Computed values

crystal; symmetry; system; method; remark; result
W3Re2C4; P6_3/mmc, hexagonal; -; r2SCAN; -; bulk modulus 410 GPa
BaCl2·2H2O; P2_1/c, monoclinic; -; r2SCAN; -; "vibrational contribution to the free energy at 50 K 159 meV/atom; vibrational contribution to the free energy at 100 K 156 meV/atom; vibrational contribution to the free energy at 200 K 143 meV/atom; vibrational contribution to the free energy at 298 K 124 meV/atom; vibrational contribution to the free energy at 600 K 34 meV/atom; vibrational contribution to the free energy at 1000 K -131 meV/atom"
Rh4Zn3Ga; P4/mmm, tetragonal; -; r2SCAN; -; "CIE 1976 lightness 75; CIE a* -2; CIELAB b* (+ yellow, − blue) -2; C*ab 3"
YRu2Cd3; P6/mmm, hexagonal; P = 15 GPa; PBEsol; -; theoretical band gap 0.00 eV
MoVS3Te; P3m1; -; r2SCAN+D3(BJ); -; lowest zone-center optical phonon frequency (negative if imaginary) 27.90 cm⁻¹
Mg2Pd2Bi; P4/mbm, tetragonal; -; r2SCAN; -; mean atomic volume 18.8 Å³/atom
Ti2FeB2; Cmmm, orthorhombic; -; r2SCAN with spin–orbit coupling; -; "orbital magnetic moment of titanium with spins along c -0.006 μ_B; Ti orbital moment for magnetization along the a axis -0.005 μ_B"
TiRu3O8; Immm, orthorhombic; -; r2SCAN; -; maximum spin moment within an atomic sphere 1.03 μ_B
Nb6W5Mo; Immm; -; r2SCAN; -; "modulus of rigidity 77.7 GPa; Young's modulus E 210 GPa; Poisson's ratio 0.35; D_calc 13 g cm⁻³; B 241 GPa; elastic anisotropy (universal index) 0.45"
InAl2CrS6; C2/c, monoclinic; T = 300 K; r2SCAN; -; "κph ∥ a 3.7 W/m·K; LTC along the b-axis 4.2 W/m·K; κL along c 5.2 W/m·K"
cubic CdF2 (110)/orthorhombic Bi2S3 (100) heterojunction; -; -; r2SCAN+rVV10 with HSE06 band edges; -; "Ev(CdF2) - Ev(Bi2S3) -3.37 eV; Ec(CdF2) - Ec(Bi2S3) 0.232 eV"
Pb2B2O5; P1, triclinic; vacancy on the boron sublattice, Wyck. 1a, frac. coords. 0.49 0.86 0.39; r2SCAN with HSE06 band edges; further charges may be stable; "(+/2+) defect level above the top of the valence band 0.57 eV; (+/2+) defect level below the bottom of the conduction band 3.19 eV; (−/+) defect level above the top of the valence band 1.46 eV; (−/+) defect level below the bottom of the conduction band 2.31 eV; (3−/−) defect level above the top of the valence band 1.61 eV; (3−/−) defect level below the bottom of the conduction band 2.15 eV"